Calculated properties

When WFeBr₃Cl₃ in No. 51 is calculated with the RPA on the spins' coupling (on r²SCAN+U's orbitals), the RPA energy difference ΔE = E(AFM) − E(FM) is -274 meV per magnetic atom.